{"compound": "YSnSb2", "space_group": "#123", "method": "PET-OMAD-S (machine-learned potential)", "unit-cell volume [Å³]": 116.5, "number of atoms in the cell": 4, "volume per atom [Å³]": 29.12}
{"compound": "Zr4SnC2", "space_group": "Cmcm", "method": "r²SCAN", "unit-cell volume [Å³]": 486.4, "number of formula units Z": 4}